Q: What does PET-MAD-S 1.6+D3(BJ) (machine-learned potential) give for Cs3AsS3 (space group R3m)?
A: The c44 is 9.34 GPa, the Poisson's ratio (Voigt–Reuss–Hill average) is 0.288, the aggregate compressional wave velocity VP is 2.631 km s⁻¹, the speed of sound (shear waves, polycrystal) is 1.435 km s⁻¹ and the elastic-constant Debye temperature TD is 146.8 K.

Task: estimate the r²SCAN result for vanadium molybdenum silicide (VMo5Si2) (space group P-4m2).
Answer: L* 82, CIELAB a* 0.00, CIELAB yellow-blue coordinate b* 2 and chroma in the CIE L*a*b* colour space 2